Simulation summary

At the DFT-r2SCAN level, Mg3Zn8In (space group P3m1) shows an energy above the hull (EAH) of 29 meV atom⁻¹, an E_coh per atom of 1.71 eV/atom, a total density of states (TDOS) at EF of 0.26 per eV per atom, a bare electronic specific heat coefficient γ of 7.3 mJ/(mol K²) and a density of 5.99 g/cm³.